Calculations on Al<sub>4</sub>N<sub>3</sub>P (Cm, #8) with PET-MAD-S 1.6+D3(BJ) (machine-learned potential) yield a volume of the conventional unit cell of 197.6 Å³ and a number of atoms in the cell of 16.

Calculations on Ga<sub>2</sub>HfIr (Cmcm, #63) with r²SCAN yield a volume of the conventional unit cell (Z = 4) of 262.1 Å³ and a volume per atom of 16.38 Å³.

Calculations on O<sub>6</sub>UV<sub>2</sub> (P-31m, #162) with r²SCAN+U yield a volume of the conventional unit cell (9 atoms) of 102.9 Å³ and a volume per atom of 11.43 Å³.

Calculations on N<sub>2</sub>TiZn (Pna2<sub>1</sub>, #33) with r²SCAN yield a volume of the conventional unit cell of 191.4 Å³ and a number of atoms in the cell of 16.

With r²SCAN, we obtain for Al<sub>2</sub>AuIS<sub>3</sub> (Cm, #8) a volume of the conventional unit cell of 338.7 Å³ and a number of formula units Z of 2.

With r²SCAN, we obtain for Cs2BaSrCl6 (P4/m) a volume of the conventional unit cell of 378.7 Å³ and a number of formula units Z of 1.

With HSE, we obtain for Cu<sub>2</sub>Ga<sub>2</sub>MoO<sub>16</sub>W<sub>3</sub> (Pc, #7) a volume of the conventional unit cell of 522.2 Å³ and a number of atoms in the cell of 48.

With GGA-PBEsol, we obtain for InNbPt (P-62m, #189) a volume of the conventional unit cell of 156.4 Å³ and a number of atoms in the cell of 9.

Calculations on Pt with GGA-PBE yield a volume of the conventional unit cell (4 atoms) of 62.51 Å³ and a volume per atom of 15.63 Å³.

Calculations on Ga<sub>2</sub>NP (P3m1, #156) with GGA-PBEsol yield a volume of the conventional unit cell of 62.07 Å³ and a number of formula units Z of 1.

Calculations on O<sub>3</sub>SiZn (Cm, #8) with r²SCAN yield a volume of the conventional unit cell of 204.6 Å³ and a number of formula units Z of 4.

Calculations on Al<sub>10</sub>CoW (R-3, #148) with GGA-PBE yield a volume of the conventional unit cell (hexagonal axes) of 543.9 Å³, a number of atoms in the cell of 36 and a volume per atom of 15.11 Å³.